| Compound | Space group | Case | Theory | Remark | Result | experiment |
|---|---|---|---|---|---|---|
| tetragonal BeCN2 | I-4m2 | P_N defect | HSE06 | - | transition level ε(+2/+1) measured from the VBM 0.79 eV; transition level ε(+2/+1) measured down from the CBM 4.22 eV; transition level ε(+1/0) measured from the VBM 0.98 eV; transition level ε(+1/0) measured down from the CBM 4.03 eV; transition level ε(0/-2) measured from the VBM 3.37 eV; transition level ε(0/-2) measured down from the CBM 1.64 eV | - |
| tetragonal BeCdGe2P4 | I-4 | Ge_Cd defect | r2SCAN with HSE06 band edges | further charges may be stable | transition level ε(+2/+1) measured from the VBM 1.20 eV; transition level ε(+2/+1) measured down from the CBM 0.52 eV; transition level ε(+1/0) measured from the VBM 1.41 eV; transition level ε(+1/0) measured down from the CBM 0.30 eV | - |
| hexagonal-diamond germanium | - | Ga_Ge defect | r2SCAN with HSE06 band edges | - | transition level ε(0/-1) measured from the VBM 0.02 eV; transition level ε(0/-1) measured down from the CBM 0.37 eV | Ge (Fd-3m): defect level above the valence band = 10.8 meV (for Ga, acceptor, ground state); Ge (diamond, Fd-3m): defect level above the valence band = 0.0108 eV (for Ga, acceptor, substitutional) |
| amorphous La2O3 | - | Au on La's site, mean over sites | HSE06 | this method failed its lab check; a learned potential made the glass | transition level ε(0/-2) measured from the VBM 1.68 eV; transition level ε(0/-2) measured down from the CBM 3.07 eV | - |
| tetragonal AgGaSiSe4 | I-4 | V_Ag defect | DD-RSH-CAM | further charges may be stable | transition level ε(+1/-1) measured from the VBM 0.34 eV; transition level ε(+1/-1) measured down from the CBM 2.76 eV | - |
| 2H-tungsten diselenide | - | P_Se-Nb_W associate | r2SCAN | - | transition level ε(0/-1) measured from the VBM 0.11 eV; transition level ε(-1/-2) measured from the VBM 0.50 eV | - |
| rhombohedral Ba2CaC6O6N6 | R-3 | V_O defect | DD-RSH-CAM | further charges may be stable | transition level ε(+2/+1) measured from the VBM 1.51 eV; transition level ε(+2/+1) measured down from the CBM 6.31 eV; transition level ε(+1/0) measured from the VBM 3.30 eV; transition level ε(+1/0) measured down from the CBM 4.51 eV; transition level ε(0/-1) measured from the VBM 6.64 eV; transition level ε(0/-1) measured down from the CBM 1.17 eV | - |
| Cu2GaBS4 | I-4 | S vacancy | DD-RSH-CAM | further charges may be stable | transition level ε(+2/0) measured from the VBM 0.73 eV; transition level ε(+2/0) measured down from the CBM 2.81 eV; transition level ε(0/-1) measured from the VBM 2.39 eV; transition level ε(0/-1) measured down from the CBM 1.15 eV; transition level ε(-1/-2) measured from the VBM 2.64 eV; transition level ε(-1/-2) measured down from the CBM 0.90 eV | - |
| tetragonal Cu2InAlTe4 | I-42m | Cu_In defect | HSE06 | - | transition level ε(-1/-2) measured from the VBM 0.59 eV; transition level ε(-1/-2) measured down from the CBM 0.61 eV | - |
| orthorhombic Au2(SeO3)2(SeO4) | Cmc21 | H_i defect | HSE06 | further charges may be stable | transition level ε(+1/0) measured from the VBM 2.23 eV; transition level ε(+1/0) measured down from the CBM 0.44 eV | - |
| rhombohedral MgZnSe2 | R3m | V_Zn defect | r2SCAN+rVV10 with HSE06 band edges | - | transition level ε(-1/-2) measured from the VBM 1.58 eV; transition level ε(-1/-2) measured down from the CBM 1.18 eV | - |
| aluminum nitride | - | V_N defect | DD-RSH-CAM | - | transition level ε(+3/+2) measured from the VBM 1.45 eV; transition level ε(+3/+2) measured down from the CBM 5.02 eV; transition level ε(+2/+1) measured from the VBM 1.59 eV; transition level ε(+2/+1) measured down from the CBM 4.88 eV; transition level ε(+1/0) measured from the VBM 4.91 eV; transition level ε(+1/0) measured down from the CBM 1.56 eV | - |
| ZnBe3Se4 | P-43m | Al on Zn's site | HSE06 | - | transition level ε(+1/-1) measured from the VBM 3.38 eV; transition level ε(+1/-1) measured down from the CBM 0.18 eV | - |
| hexagonal Ba3Sr3Sb2N2 | P63/mmc | V_Sr defect | HSE06 | further charges may be stable | transition level ε(0/-1) measured from the VBM 0.00 eV; transition level ε(0/-1) measured down from the CBM 1.34 eV; transition level ε(-1/-2) measured from the VBM 0.02 eV; transition level ε(-1/-2) measured down from the CBM 1.33 eV | - |
| ferroelectric orthorhombic hafnia | - | Sr_Hf defect | HSE06 | the host may rearrange around Sr_Hf(+1) | transition level ε(+1/0) measured from the VBM 0.71 eV; transition level ε(+1/0) measured down from the CBM 5.37 eV | - |
| bridgmanite (MgSiO3) | Pnma | F on O's site, site 4c at 0.47 0.25 0.6 | HSE06 | - | transition level ε(+1/-1) measured from the VBM 6.95 eV; transition level ε(+1/-1) measured down from the CBM 0.99 eV | - |